With PBE+U linear response, mean field, we obtain for MnO (Pbca) (transition: Néel) a linear-response MFA antiferromagnetic transition temperature T_N of 510 K.
With PBE linear response, mean field, we obtain for MnK2P (P4/nmm) (transition: Néel) a linear-response MFA antiferromagnetic transition temperature T_N of 917 K.
With r2SCAN linear response, mean field, we obtain for Ni7O8 (Fm-3m) (transition: Néel) a linear-response MFA antiferromagnetic transition temperature T_N of 552 K.
Calculations on MnCl2 (P42/mnm) (transition: Néel) with r2SCAN linear response, mean field yield a linear-response MFA antiferromagnetic transition temperature T_N of 190 K.
With r2SCAN linear response, mean field, we obtain for CoCuLuSrO5 (P4mm) a linear-response MFA antiferromagnetic transition temperature T_N of 982 K.
Calculations on Fe8Ba3Ge2As6 (Amm2) (transition: Néel) with r2SCAN linear response, mean field yield a linear-response MFA antiferromagnetic transition temperature T_N of 1647 K.
With r2SCAN linear response, we obtain for Co2Sr7O10 (Immm) (transition: Néel) a linear-response MFA antiferromagnetic transition temperature T_N of 628 K, a paramagnetic Curie temperature θp from linear-response theory of -565 K, a magnon bandwidth from linear-response theory of 100 meV and a spin-wave velocity vsw from linear-response theory of 51.9 km/s.